When the Hf-Co-Ga compound Hf3Co2Ga3 in Cmcm is calculated with r²SCAN, the E_above_hull is 69 meV per atom, the energy of cohesion is 5.10 eV per atom, the total DOS at the Fermi energy is 0.52 per eV per atom, the Sommerfeld constant without mass enhancement is 9.84 mJ/(mol K²), the calculated density is 11.08 g/cm^3 and the formation energy E_f calculated with spin–orbit coupling (SOC) is -0.469 eV per atom. When the rhenium cobalt boride ReCoB in Pnma is calculated with r²SCAN, the E_above_hull is 27 meV per atom, the energy of cohesion is 6.37 eV per atom, the total DOS at the Fermi energy is 0.62 per eV per atom, the Sommerfeld constant without mass enhancement is 4.38 mJ/(mol K²), the calculated density is 14.48 g/cm^3 and the formation energy E_f calculated with spin–orbit coupling (SOC) is -0.200 eV per atom. We ran r²SCAN on the Ca-Au compound CaAu in Pnma and found that its E_above_hull is 0.0 meV per atom, its energy of cohesion is 3.60 eV per atom, its total DOS at the Fermi energy is 0.48 per eV per atom, its Sommerfeld constant without mass enhancement is 2.26 mJ/(mol K²), its calculated density is 7.84 g/cm^3 and its formation energy E_f calculated with spin–orbit coupling (SOC) is -0.856 eV per atom. When the nickel iridium silicide Ni3IrSi2 in Pmc21 is calculated with r²SCAN, the E_above_hull is 0.0 meV per atom, the energy of cohesion is 5.62 eV per atom, the total DOS at the Fermi energy is 0.27 per eV per atom, the Sommerfeld constant without mass enhancement is 3.78 mJ/(mol K²), the calculated density is 10.16 g/cm^3 and the formation energy E_f calculated with spin–orbit coupling (SOC) is -0.545 eV per atom. We ran r²SCAN on the Mg-In-Bi compound Mg4In2Bi in I-42d and found that its E_above_hull is 138 meV per atom, its energy of cohesion is 2.05 eV per atom, its total DOS at the Fermi energy is 0.44 per eV per atom, its Sommerfeld constant without mass enhancement is 7.28 mJ/(mol K²), its calculated density is 5.07 g/cm^3 and its formation energy E_f calculated with spin–orbit coupling (SOC) is -0.062 eV per atom. When the strontium lanthanum germanide SrLaGe4 in I-4m2 is calculated with r²SCAN, the E_above_hull is 22 meV per atom, the energy of cohesion is 4.19 eV per atom, the total DOS at the Fermi energy is 0.33 per eV per atom, the Sommerfeld constant without mass enhancement is 4.68 mJ/(mol K²) and the calculated density is 5.79 g/cm^3. We ran r²SCAN on the Mo-Cr compound MoCr5 in Cmmm and found that its E_above_hull is 80 meV per atom, its energy of cohesion is 3.76 eV per atom, its total DOS at the Fermi energy is 0.19 per eV per atom, its Sommerfeld constant without mass enhancement is 2.70 mJ/(mol K²) and its calculated density is 7.38 g/cm^3. When Sr2RhAu3Ga4 in P-4m2 is calculated with r²SCAN, the E_above_hull is 32 meV per atom, the energy of cohesion is 3.72 eV per atom, the total DOS at the Fermi energy is 0.52 per eV per atom, the Sommerfeld constant without mass enhancement is 12.2 mJ/(mol K²), the calculated density is 9.24 g/cm^3 and the formation energy E_f calculated with spin–orbit coupling (SOC) is -0.669 eV per atom. We ran r²SCAN on the magnesium rhodium antimonide Mg6RhSb2 in P-62m and found that its E_above_hull is 56 meV per atom, its energy of cohesion is 2.69 eV per atom, its total DOS at the Fermi energy is 0.36 per eV per atom, its Sommerfeld constant without mass enhancement is 7.56 mJ/(mol K²), its calculated density is 4.19 g/cm^3 and its formation energy E_f calculated with spin–orbit coupling (SOC) is -0.384 eV per atom. We ran r²SCAN on Hf4AuSiC2 in P-6m2 and found that its E_above_hull is 99 meV per atom, its energy of cohesion is 6.92 eV per atom, its total DOS at the Fermi energy is 0.42 per eV per atom, its Sommerfeld constant without mass enhancement is 8.00 mJ/(mol K²), its calculated density is 12.55 g/cm^3 and its formation energy E_f calculated with spin–orbit coupling (SOC) is -0.828 eV per atom. We ran r²SCAN on Cu2InF8 in C2/m and found that its E_above_hull is 41 meV per atom, its energy of cohesion is 3.65 eV per atom, its total DOS at the Fermi energy is 0.09 per eV per atom, its Sommerfeld constant without mass enhancement is 2.4 mJ/(mol K²) and its calculated density is 4.90 g/cm^3. When the indium hafnium selenide In2Hf3Se6 in C2/m is calculated with r2SCAN+rVV10, the E_above_hull is 105 meV per atom, the energy of cohesion is 4.94 eV per atom, the total DOS at the Fermi energy is 0.35 per eV per atom, the Sommerfeld constant without mass enhancement is 9.0 mJ/(mol K²), the calculated density is 7.24 g/cm^3 and the formation energy E_f calculated with spin–orbit coupling (SOC) is -1.154 eV per atom. We ran r²SCAN on SrLaPt2P2 in P-3m1 and found that its E_above_hull is 0.0 meV per atom, its energy of cohesion is 5.39 eV per atom, its total DOS at the Fermi energy is 0.19 per eV per atom, its Sommerfeld constant without mass enhancement is 2.76 mJ/(mol K²), its calculated density is 8.69 g/cm^3 and its formation energy E_f calculated with spin–orbit coupling (SOC) is -1.399 eV per atom. We ran r²SCAN on Na3Hg2F8 in C2/m and found that its E_above_hull is 50 meV per atom, its energy of cohesion is 2.97 eV per atom, its total DOS at the Fermi energy is 0.41 per eV per atom, its Sommerfeld constant without mass enhancement is 12.6 mJ/(mol K²), its calculated density is 5.55 g/cm^3 and its formation energy E_f calculated with spin–orbit coupling (SOC) is -2.110 eV per atom. We ran r²SCAN on V6CS2 in C2/m and found that its E_above_hull is 94 meV per atom, its energy of cohesion is 5.30 eV per atom, its total DOS at the Fermi energy is 0.64 per eV per atom, its Sommerfeld constant without mass enhancement is 13.50 mJ/(mol K²) and its calculated density is 5.96 g/cm^3. When the Ba-Pd-Al compound Ba3Pd4Al2 in C2/m is calculated with r²SCAN, the E_above_hull is 26 meV per atom, the energy of cohesion is 3.97 eV per atom, the total DOS at the Fermi energy is 0.52 per eV per atom, the Sommerfeld constant without mass enhancement is 10.98 mJ/(mol K²) and the calculated density is 6.36 g/cm^3.